Q: What does PBEsol give for Ni2Cu7Sn3 in P3m1 (at 10 GPa)?
A: The mean atomic volume is 12.7 Å³/atom.

Task: estimate the r²SCAN result for ZnIn4Se5 in P-3m1, no. 164.
Answer: mean atomic volume 29.5 Å³/atom

Task: estimate the HSE06 result for ordered K1.5Li0.5CrO4 in P-3m1, no. 164.
Answer: calculated energy band gap 4.39 eV

Q: What does HSE06 give for Co2HfSi2 in I4/mmm, no. 139 (remark: without LO-TO splitting)?
A: The maximum zone-center phonon frequency (no LO-TO splitting) is 534 1/cm.